Simulation summary

Within PBEsol, PbSn2Mg2Te5 (No. 107) is found to have a volume of the unit cell (20 atoms) of 595.5 Å³ and a volume per atom of 29.77 Å³.

CeLuCu2O2S2 (No. 99) was studied in r²SCAN, where its unit cell volume (Z = 1) equals 123.5 Å³ and its volume per atom equals 15.44 Å³.

HgPb3S2SeTe (No. 107) was studied in PBEsol, where its unit-cell volume equals 885.4 Å³, its number of atoms in the cell equals 32 and its volume per atom equals 27.67 Å³.

Li3Ag3Sn2 (No. 25) was studied in PBE, where its unit cell volume (Z = 1) equals 147.2 Å³.